First-principles data

[LDA] Ga3 In1 Te4 [P3m1, no. 156]: unit-cell volume = 243.5 Å³, number of atoms in the cell = 8
[r2SCAN+rVV10] BaBi2O4 [C2/m]: unit-cell volume = 527.2 Å³, number of formula units Z = 4, volume per atom = 18.83 Å³
[r2SCAN+rVV10] Cu3TeSe4 [Cmmm]: unit-cell volume (16 atoms) = 300.8 Å³, volume per atom = 18.80 Å³
[r²SCAN] Ta4V2Si3C3 [C2/c]: unit-cell volume = 615.8 Å³, number of atoms in the cell = 48
[PET-MAD-S 1.6 (machine-learned potential)] As1 Cd1 Ga1 S1 [R3m, no. 160]: unit-cell volume (hexagonal axes, Z = 3) = 288.1 Å³
[r²SCAN] Fe11 Nb5 W1 Zr2 [P-6m2, no. 187]: unit-cell volume = 275.3 Å³, number of atoms in the cell = 19
[PET-OMAD-S (machine-learned potential)] chalcopyrite Ga2PAs [I-42d]: unit-cell volume (16 atoms) = 341.6 Å³
[rVV10] Cl1 I1 Te1 [P1, no. 1]: unit-cell volume (6 atoms) = 211.1 Å³
[r²SCAN] NaAlO2 [P3121]: unit-cell volume (Z = 3) = 145.4 Å³
[LDA] CdHg3I5Br3 [Pmm2]: unit-cell volume = 421.8 Å³, number of formula units Z = 1
[r²SCAN] MgPtSn [P63mc]: unit-cell volume = 120.1 Å³, number of atoms in the cell = 6
[r²SCAN] Pt3Ga [P4/mbm]: unit-cell volume = 240.8 Å³, number of atoms in the cell = 16